DFT results

Formula & Symmetry & Case & Theory & Solar cell efficiency [%] & Open-circuit voltage (VOC) in sunlight [V] & Short-circuit responsivity under the solar spectrum [mA/W] & FF (solar illumination) [%] \\
\hline
Cu₂MgGeSe₄ & Pc & light: sun, lifetime: 1, gap: HSE06, bands: semilocal & a photovoltaic cell's simulation (drift-diffusion, with HSE06's gap and AMSET on r2SCAN's bands) & 18.3 & 0.71 & 333 & 77 \\
ZnIn₂P₂Te & Imm2 & light: sun, lifetime: 1, gap: HSE06, bands: semilocal & a photovoltaic cell's simulation (drift-diffusion, with HSE06's gap and AMSET on r2SCAN's bands) & 19.3 & 0.83 & 293 & 79 \\